Within r²SCAN, the Ba-Cd-Sn compound BaCdSn in #194 is found to have a density of 5.92 g/cm³, a cohesive energy of 2.79 eV/atom and a states at Fermi level of 0.07 per eV per atom. Within r²SCAN, Ba4Al4Si4H3 in #156 is found to have a density of 3.80 g/cm³, a cohesive energy of 3.73 eV/atom and a states at Fermi level of 0.05 per eV per atom.